First-principles data

compound & space group & system & measured & theory & remark & result \\
\hline
orthorhombic YbY$_{15}$Pt$_{16}$P$_{16}$ & #42 & - & - & r2SCAN & - & crystallographic density D$_{x}$ 9.31 g/cm³; formation energy ΔE$_{cp}$ relative to the most competing phases 1 meV atom⁻¹; cohesive energy E$_{c}$ 5.86 eV atom⁻¹; density of states at the Fermi energy 0.42 per eV per atom \\
hexagonal Sc$_{2}$W$_{3}$N$_{6}$ & #193 & - & - & r2SCAN & - & crystallographic density D$_{x}$ 10.15 g/cm³; cohesive energy E$_{c}$ 6.83 eV atom⁻¹ \\
orthorhombic RuP & #62 & non-spin-polarized & RuP (Pnma): density 8.194 g/cm³ (x-ray) & r2SCAN & - & crystallographic density D$_{x}$ 8.16 g/cm³; cohesive energy E$_{c}$ 5.46 eV atom⁻¹; density of states at the Fermi energy 0.618 per eV per atom \\
glassy TiHfNbO$_{x}$ (Ti:Hf:Nb = 53:38:9) & - & - & - & r²SCAN+rVV10 & a learned potential made the glass & dens. 6.188 g/cm³; Young's modulus 134.876 GPa; average cation coordination 5.960; bond length (mean) 2.013 Å; E$_{form}$ -3.414 eV atom⁻¹ \\
LaDyO2Cl2 & P21/m & - & - & r²SCAN+rVV10 & - & crystallographic density D$_{x}$ 6.23 g/cm³; formation energy ΔE$_{cp}$ relative to the most competing phases 15 meV atom⁻¹ \\
glassy SiAlCaO$_{x}$ (Si:Al:Ca = 66:22:12) & - & - & - & r²SCAN+rVV10 & a learned potential made the glass & dens. 2.463 g/cm³; Young's modulus 71.4 GPa; average cation coordination 4.29; bond length (mean) 1.794 Å; E$_{form}$ -3.06 eV atom⁻¹ \\
tetragonal Rb$_{2}$UO$_{4}$ & #139 & - & - & r²SCAN+U & - & crystallographic density D$_{x}$ 5.91 g/cm³; formation energy ΔE$_{cp}$ relative to the most competing phases -90 meV atom⁻¹ \\
rhombohedral PtRhTe$_{3}$ & #166 & - & - & r²SCAN+rVV10 & - & crystallographic density D$_{x}$ 9.60 g/cm³; formation energy ΔE$_{cp}$ relative to the most competing phases 30 meV atom⁻¹; cohesive energy E$_{c}$ 4.30 eV atom⁻¹; density of states at the Fermi energy 0.51 per eV per atom \\
trigonal Ce$_{2}$H$_{2}$IBr$_{3}$ & #156 & - & - & r²SCAN+rVV10 & - & crystallographic density D$_{x}$ 5.24 g/cm³ \\
A-type Y$_{2}$O$_{3}$ & - & - & Y2O3 (bcc, Ia-3): density 5.03 g/cm³; Y2O3 (cubic, Ia-3): cohesive energy 7.2726 eV per atom (0 K) & r2SCAN & - & crystallographic density D$_{x}$ 5.54 g/cm³; formation energy ΔE$_{cp}$ relative to the most competing phases 55 meV atom⁻¹; cohesive energy E$_{c}$ 7.17 eV atom⁻¹ \\
amorphous Ge29Sb17Se30Te24 & - & - & - & r²SCAN+rVV10 & a learned potential made the glass & dens. 5.286 g/cm³; Young's modulus 24.094 GPa; average number of nearest neighbors per atom 2.793; bond length (mean) 2.650 Å; E$_{form}$ -0.063 eV atom⁻¹ \\
glassy As–Te–Se (30 at.% As, 25 at.% Te and 45 at.% Se) & - & - & - & r²SCAN+rVV10 & a learned potential made the glass & mass density ρ$_{m}$ 4.80 g/cm³ \\